Calculated properties

Within DFT-PBE, Mn$_3$VFe$_4$Co$_4$Si$_4$ [P$\bar{4}$3m] is found to have a unit-cell volume (Z = 1) of 176.9 Å³ and a volume per atom of 11.06 Å³.